Computed values

SnGe (I-4m2, tetragonal) / DFT (r2SCAN) / unit cell volume 346.2 Å³ / number of formula units Z 6